{"compound": "Al4H3LiO8", "space_group": "Pm", "method": "r2SCAN", "electronic dielectric constant": 2.93, "frequency of the lowest Γ-point optical mode [cm-1]": 143, "highest Γ-point phonon frequency including LO–TO splitting [cm-1]": 3416, "mean polar phonon frequency [cm-1]": 392}